Simulation summary

CaGaAlS4 (space group P4/nbm) / r²SCAN+rVV10+SOC / electron effective mass 0.38 m₀
Fr2TcCl6 (space group Fm-3m) / r²SCAN+rVV10 / electron effective mass 4.60 m₀
Ba3Sc2ZrS5O4 (space group P1) / PBEsol / electron effective mass 2.19 m₀
ordered Mg0.4Zn0.6O (space group Imm2) / PBEsol / electron effective mass 0.24 m₀
CaMn3O6 (space group P2_1/c) / r²SCAN+U / electron effective mass 27.00 m₀
Ba6PtTi5O18 (space group P3m1) / r²SCAN / electron effective mass 4.70 m₀
SrLaAsSe (space group R3m) / r²SCAN+rVV10 / electron effective mass 0.37 m₀
ordered AlP0.2Sb0.8 (space group R3m) / r²SCAN / electron effective mass 0.18 m₀
YBi2ScO6 (space group R3) / r²SCAN / electron effective mass 0.77 m₀
CsKGeSe2S (space group C2/m) / r²SCAN+rVV10 / electron effective mass 1.20 m₀
Ba3ThSe5S2 (space group Imm2) / r²SCAN+rVV10 / electron effective mass 0.76 m₀
Li2NbCl6 (space group Pnnm) / r²SCAN / electron effective mass 8.10 m₀
CH8N4O4Te (space group P-1), (100) in-plane biaxial strain of +1% / r²SCAN+D3(BJ) / electron effective mass 1.01 m₀
C2H8Cl2CoN4S2 (space group Cc) / r²SCAN+rVV10 / electron effective mass 12.00 m₀
Mg2FeSbO6 (space group P2_1/m) / r²SCAN+U / electron effective mass 41.00 m₀
C3H3LiMnO6 (space group P2_13) / r²SCAN+U+rVV10 / electron effective mass 30.00 m₀
BeCdHgTe3 (space group Cm) / LDA / electron effective mass 0.06 m₀
ordered Na0.5Li0.5VSe1.5S0.5 (space group C2/m) / r²SCAN+D3(BJ) / electron effective mass 0.90 m₀
Cs2HfW3O12 (space group C2) / r²SCAN / electron effective mass 3.60 m₀
CsGdCrS3 (space group Cmcm) / r²SCAN+rVV10 / electron effective mass 2.20 m₀
spinel ZnCr2S4 (space group Fd-3m) / r²SCAN / electron effective mass 0.34 m₀
LaYO3 (space group Imma), (100) in-plane biaxial strain of +1% / PBEsol / electron effective mass 0.67 m₀
LaInF6 (space group Fm-3m) / r²SCAN / electron effective mass 0.83 m₀
hexagonal La2O3 (space group P-3m1), +1.2% shear strain between [0001] and [1-100] / TASK (remark: doubtful) / electron effective mass 1.51 m₀